First-principles data

| Formula | Space group | Theory | Result |
|---|---|---|---|
| Ba2Cu2Ga | No. 166 | r2SCAN+rVV10 | unit-cell volume (hexagonal axes, 15 atoms) 448.2 Å³; volume per atom 29.88 Å³ |
| Na2HfCl4Br2 | No. 87 | r2SCAN+D3(BJ)-ATM | unit-cell volume 502.0 Å³; number of formula units Z 2 |
| InLi3Se2 | Cmme | PBEsol | unit-cell volume (Z = 4) 705.7 Å³ |
| AuCl | No. 141 | MACE-MPA-0 (machine-learned potential) | unit-cell volume (16 atoms) 469.1 Å³ |